SrPt₂Si₂ [I4/mmm]; GGA-PBE; crystallographic density D_x 9.40 g/cm³; ΔE vs. competing phases 15 meV atom⁻¹; cohesive energy of the solid 5.21 eV atom⁻¹; electronic density of states at the Fermi level N(E_F) 0.51 per eV per atom
NaNbSe₂ [R3m]; r²SCAN; crystallographic density D_x 5.57 g/cm³; ΔE vs. competing phases 5 meV atom⁻¹; cohesive energy of the solid 4.33 eV atom⁻¹
SO₂ [Aea2]; r2SCAN+D4; crystallographic density D_x 2.03 g/cm³; ΔE vs. competing phases -36 meV atom⁻¹; vs expt.: SO2 (phase not stated): density = 1.928 g/cm³ (82 K)
KInGeTe₄ [I4̄]; r2SCAN+rVV10; crystallographic density D_x 4.74 g/cm³; ΔE vs. competing phases 45 meV atom⁻¹; cohesive energy of the solid 3.00 eV atom⁻¹
YB3O6 [P21]; r²SCAN; crystallographic density D_x 4.30 g/cm³; ΔE vs. competing phases 28 meV atom⁻¹; cohesive energy of the solid 6.91 eV atom⁻¹
K₂Zr₂CBi₂ [I4/mmm]; r²SCAN; crystallographic density D_x 5.84 g/cm³; ΔE vs. competing phases 121 meV atom⁻¹; cohesive energy of the solid 4.14 eV atom⁻¹; electronic density of states at the Fermi level N(E_F) 0.22 per eV per atom
KSi₂O₄I [P2₁/m]; r2SCAN+rVV10; crystallographic density D_x 2.79 g/cm³; ΔE vs. competing phases 53 meV atom⁻¹; cohesive energy of the solid 5.59 eV atom⁻¹
Ti₂IrAl [P4/mmm]; GGA-PBEsol; crystallographic density D_x 8.630 g/cm³; average nearest-neighbour interatomic distance 2.694 Å; unit cell dimension a 3.254 Å; unit cell dimension c 5.724 Å; average distance from the Ir site to its 8 nearest neighbors 2.677 Å
K₂Hf₂O₅ [Pnna]; r²SCAN; crystallographic density D_x 6.33 g/cm³; ΔE vs. competing phases 5 meV atom⁻¹; cohesive energy of the solid 6.30 eV atom⁻¹
BaMgSi₂O₆ [I4/m]; r²SCAN; crystallographic density D_x 3.70 g/cm³; ΔE vs. competing phases 94 meV atom⁻¹; cohesive energy of the solid 6.08 eV atom⁻¹
TlRhS₂ [R3̄m]; r²SCAN; crystallographic density D_x 7.59 g/cm³; ΔE vs. competing phases 37 meV atom⁻¹; cohesive energy of the solid 3.88 eV atom⁻¹; electronic density of states at the Fermi level N(E_F) 0.16 per eV per atom
Li₂Ti₂ON₂ [R3̄m]; r²SCAN; crystallographic density D_x 4.04 g/cm³; cohesive energy of the solid 5.20 eV atom⁻¹; electronic density of states at the Fermi level N(E_F) 0.243 per eV per atom
RuPo₂ [R3]; r2SCAN+rVV10; crystallographic density D_x 10.49 g/cm³; cohesive energy of the solid 3.88 eV atom⁻¹; electronic density of states at the Fermi level N(E_F) 0.31 per eV per atom
SrOs₂O₆ [P3̄1m]; r²SCAN; crystallographic density D_x 7.43 g/cm³; ΔE vs. competing phases 18 meV atom⁻¹; cohesive energy of the solid 5.57 eV atom⁻¹
LaMn₂Al₂ [I4/mmm]; r²SCAN; crystallographic density D_x 4.76 g/cm³; cohesive energy of the solid 3.80 eV atom⁻¹; electronic density of states at the Fermi level N(E_F) 0.514 per eV per atom
Co-åkermanite (Ca₂CoSi₂O₇); r²SCAN; crystallographic density D_x 3.34 g/cm³; ΔE vs. competing phases 38 meV atom⁻¹; cohesive energy of the solid 6.07 eV atom⁻¹